| compound | symmetry | case | functional | formation energy from competing phases (BEEF-vdW) [meV atom⁻¹] |
|---|---|---|---|---|
| FeMnSi₅ | Cmcm | compare: mixture | BEEF-vdW against the same mixture relaxed again | 63 |